Q: What does PET-OMat-S (machine-learned potential) give for tetragonal Be5Se2Te3 (I-4m2)?
A: The volume of the unit cell is 410.4 Å³ and the number of formula units Z is 2.

Q: What does MACE-MPA-0 (machine-learned potential) give for tetragonal TaNb9 (P4/mmm)?
A: The conventional cell volume (10 atoms) is 182.7 Å³ and the volume per atom is 18.27 Å³.

Task: estimate the MACE-MPA-0 (machine-learned potential) result for In5BN6 (Pmm2).
Answer: unit cell volume (Z = 1) 169.9 Å³ and volume per atom 14.16 Å³

Q: What does r²SCAN+rVV10 give for orthorhombic Fr2Rb2OBr2 (Pbam)?
A: The unit-cell volume is 545.6 Å³ and the number of formula units Z is 2.

Task: estimate the DFT-r2SCAN result for hexagonal Ca5ZnSn3 (P63/mcm).
Answer: cell volume 519.3 Å³ and number of formula units Z 2

Task: estimate the DFT-r2SCAN result for SnSi2GeO8 (P-1).
Answer: unit cell volume 110.0 Å³ and number of atoms in the cell 12

Q: What does DFT-PBE give for CdZnH4 (Cmmm)?
A: The cell volume V is 124.1 Å³, the number of formula units Z is 2 and the volume per atom is 10.34 Å³.

Task: estimate the DFT (LDA) result for cubic MgPt2Ga (Fm-3m).
Answer: volume of the conventional unit cell (16 atoms) 232.3 Å³

Q: What does DFT-PBE give for orthorhombic TiPtSi (Pnma)?
A: The volume of the unit cell is 179.8 Å³ and the number of formula units Z is 4.

Task: estimate the PET-OMat-S (machine-learned potential) result for orthorhombic Ni2Pt2Al5Si3 (Fmm2).
Answer: unit cell volume 748.8 Å³, number of formula units Z 4 and volume per atom 15.60 Å³

Q: What does DFT (LDA) give for hexagonal SiSn (P63mc)?
A: The volume of the conventional unit cell (4 atoms) is 105.0 Å³.

Q: What does r²SCAN+rVV10 give for monoclinic AgFeCrS3 (Cm)?
A: The unit-cell volume is 437.3 Å³, the number of formula units Z is 4 and the volume per atom is 18.22 Å³.